Formula, Symmetry, Case, Theory, Result
La2RhCu2, "C2/m, No. 12", -, r²SCAN, energy above the convex hull 53 meV/atom; cohesive energy per atom 4.61 eV per atom; density of states at the Fermi level 0.67 per eV per atom; bare Sommerfeld coefficient 7.85 mJ/(mol K²); density ρ 7.43 g/cm^3
B2AsP, "P-4m2, No. 115", -, r²SCAN, wavenumber of the lowest-lying optical phonon at the Brillouin zone centre (negative if imaginary) 261.0 1/cm; coefficient of linear expansion at 300 K averaged over the three principal axes 3.471 ppm/K; CTE perpendicular to c at 300 K 3.407 ppm/K; linear thermal expansion coefficient parallel to the c axis at 300 K 3.599 ppm/K; Grüneisen coefficient at a temperature of 300 K 0.783; Cp(300 K) 63.36 J/(mol K)
ScCo4Al, "F-43m, No. 216", -, r²SCAN, energy above the convex hull 53 meV/atom; cohesive energy per atom 4.68 eV per atom; density of states at the Fermi level 1.08 per eV per atom; bare Sommerfeld coefficient 15.30 mJ/(mol K²); density ρ 6.59 g/cm^3
Zr6AlCrO2, Amm2, -, PBEsol+DMFT, electronic specific-heat coefficient γ 20.27 mJ/(mol K²)
CoIr2Si4, "C2/m, No. 12", -, PBEsol+DMFT, electronic specific-heat coefficient γ 10.178 mJ/(mol K²)
Mg14FeGa, Amm2, -, r²SCAN, energy above the convex hull 88 meV/atom; cohesive energy per atom 1.91 eV per atom; density of states at the Fermi level 0.39 per eV per atom; bare Sommerfeld coefficient 14.7 mJ/(mol K²); density ρ 2.29 g/cm^3
NiAu2Zn5, "I4/mmm, No. 139", -, r²SCAN, energy above the convex hull 57 meV/atom; cohesive energy per atom 2.52 eV per atom; density of states at the Fermi level 0.24 per eV per atom; bare Sommerfeld coefficient 4.56 mJ/(mol K²); density ρ 11.44 g/cm^3; DFT+SOC formation energy -0.167 eV per atom
AlTa4Se8, "F-43m, No. 216", -, r²SCAN, energy above the convex hull 0.0 meV/atom; cohesive energy per atom 5.21 eV per atom; density of states at the Fermi level 0.55 per eV per atom; bare Sommerfeld coefficient 16.9 mJ/(mol K²); density ρ 8.08 g/cm^3; DFT+SOC formation energy -0.932 eV per atom
CrGa12, "Im-3, No. 204", -, PBEsol+DMFT, electronic specific-heat coefficient γ 7.57 mJ/(mol K²)
CeYBiO2, I4mm, -, r²SCAN, energy above the convex hull 9 meV/atom; cohesive energy per atom 6.11 eV per atom; density of states at the Fermi level 0.50 per eV per atom; bare Sommerfeld coefficient 5.85 mJ/(mol K²); density ρ 7.46 g/cm^3; DFT+SOC formation energy -2.897 eV per atom
InGa2As3, "Cc, No. 9", -, r2SCAN+rVV10, "CV,m at 50 K 45.0 J/(mol K); CV,m at 100 K 92.4 J/(mol K); CV,m at 200 K 129.6 J/(mol K); CV,m at 298 K 139.8 J/(mol K); CV,m at 600 K 147.0 J/(mol K); CV,m at 1000 K 148.8 J/(mol K)"
PtAu2Ga6, "Immm, No. 71", -, r²SCAN, energy above the convex hull 0.0 meV/atom; cohesive energy per atom 3.65 eV per atom; density of states at the Fermi level 0.38 per eV per atom; bare Sommerfeld coefficient 8.01 mJ/(mol K²); density ρ 10.12 g/cm^3; DFT+SOC formation energy -0.386 eV per atom
orthorhombic Eu2TiO5, -, -, r²SCAN, "CV,m at 50 K 25.6 J/(mol K); CV,m at 100 K 68.8 J/(mol K); CV,m at 200 K 128.8 J/(mol K); CV,m at 298 K 158.4 J/(mol K); CV,m at 600 K 187.2 J/(mol K); CV,m at 1000 K 194.4 J/(mol K)"
Y3Cu5, Cmcm, -, "r2SCAN, harmonic", "upper-to-lower edge frequency ratio of the lowest phonon band gap (r2SCAN, 1 if no gap) 1; r2SCAN ZPE 24.4 meV/atom; vibrational entropy S_vib at 298 K (r2SCAN) 312.0 J/(mol K)"
LaCoAl4, "Cmcm, No. 63", "double counting: fixed, bands: pbesol, kelvin: 600", PBEsol+DMFT at 600 K with a fixed double counting, "spectral weight on magnetic ions normalised to the total at the poorer edge of the DMFT energy gap, assigned 0 if there is no gap or a broad band sets it 0.00 %; electronic heat capacity coefficient by DMFT 6.36 mJ/(mol K²)"
Zr2Nb2Rh, "I4/mmm, No. 139", -, r²SCAN, energy above the convex hull 0.0 meV/atom; cohesive energy per atom 6.30 eV per atom; density of states at the Fermi level 0.97 per eV per atom; bare Sommerfeld coefficient 11.45 mJ/(mol K²); density ρ 8.38 g/cm^3